Computed values

Cr2OSBr2 (Pmmn) was studied in rVV10, where its unit cell volume (Z = 2) equals 246.6 Å³.

NaCl-type CaS was studied in DFT-PBEsol, where its unit cell volume equals 178.6 Å³ and its number of atoms in the cell equals 8.

Within DFT (r2SCAN), Mg2Pd6Ag (P42/mnm) is found to have a unit cell volume (18 atoms) of 277.9 Å³ and a volume per atom of 15.44 Å³.

Within revTPSS, LiNaGa2S4 (I-4) is found to have a unit cell volume of 349.0 Å³ and a number of atoms in the cell of 16.

Within r2SCAN+rVV10, langasite-type Ca3Ga3TaSi2O14 is found to have a unit cell volume of 279.9 Å³, a number of formula units Z of 1 and a volume per atom of 12.17 Å³.

La6Mg23C (Fm-3m) was studied in DFT (r2SCAN), where its unit cell volume equals 3076 Å³ and its number of formula units Z equals 4.

BiSb3S3Te3 (Cm) was studied in SevenNet-0+D3(BJ) (machine-learned potential), where its unit cell volume (Z = 2) equals 558.6 Å³.

TiSi2O6 (C2) was studied in MACE-MPA-0 (machine-learned potential), where its unit cell volume equals 274.0 Å³ and its number of formula units Z equals 2.